crystal & symmetry & theory & average on-site IFC (Ba) [N/m] & average on-site IFC (Mn) [N/m] & average on-site IFC (O) [N/m] \\
\hline
BaMn$_2$O$_3$ & Immm & r2SCAN+U & 96 & 148 & 120 \\